When Fe3AsO6 in R3 is calculated with r²SCAN+U, the energy of formation is -1.45 eV/atom.

We ran r2SCAN meta-GGA on Rh5Ca2B4 in Fmmm and found that its rms displacement at 298 K (B, a) is 0.077 Å, its rms displacement at 298 K (B, b) is 0.089 Å and its rms displacement at 298 K (B, c) is 0.071 Å.

When monostrontium ruthenate in Pnma is calculated with r²SCAN, for the best-conducting or the mean polarisation, the energy of the lowest plasmon for the best-conducting or the mean polarisation is 1.21 eV.

When a SrZrxSn1−xO3 (x = 0.5)/KTaO3 heterostructure, (001) orientation, at the in-plane lattice constant of SrZr0.5Sn0.5O3 is calculated with a dielectric-dependent hybrid + spin-orbit coupling, the hole barrier from the first layer into the second is -0.666 eV, the calculated first layer's gap is 6.70 eV and the calculated second layer's gap is 3.59 eV.

When SnNiTm in Pnma is calculated with r2SCAN meta-GGA, the unscreened plasma energy of free electrons is 3.74 eV, the least unscreened plasma energy over polarisations is 3.35 eV, the lowest plasmon is 14.99 eV, the sunlight absorbed by an opaque piece is 49 %, the daylight through a 10 nm film is 33 % and the width of hyperbolic range is 0.00 eV.

When CeLa3Rb4S8 in R-3m is calculated with r²SCAN+rVV10, the volume is 30.2 Å³/atom.

When Sn2Ba8Sb in C2/m is calculated with r2SCAN meta-GGA, the energy above hull is 60 meV/atom, the cohesive energy is 2.97 eV/atom, the density is 4.61 g/cm³ and the formation energy with spin-orbit coupling is -0.665 eV/atom.

We ran PET-OMat-S (machine-learned potential) on AlCu4Sc5 in P4/mmm (ε = +4.5% along [100], all other strain components zero) and found that its energy relative to the unstrained cell is 11.82 meV/atom and its uniaxial stress, positive in tension is 4.608 GPa.

We ran r²SCAN with HSE06 band edges on a Mg-for-Ga substitution (Mg_{Ga}) in AlGa3O6 in P-1 (site multiplicity 2, Wyckoff letter i, coordinates 0.08, 0.32, 0.19) (remark: further charges may be stable) and found that its emission width at 300 K (electron capture at charge 0) is 0.70 eV.

We ran r2SCAN meta-GGA on NbRhBaO6 in C2 and found that its bulk modulus is 78 GPa.

We ran r2SCAN meta-GGA on TaCoKSe3 in P2_1/m and found that its largest spin moment within a sphere is 1.58 μB.

When C36 Zn2Nb in P6_3/mmc is calculated with r2SCAN meta-GGA, the electrons per atom (filled shells, Nb 4d) is 4.8, the band centre from the Fermi level (filled shells, Nb 4d) is -1.39 eV, the electrons per atom (filled shells, Zn 3d) is 9.9 and the band centre from the Fermi level (filled shells, Zn 3d) is -7.32 eV.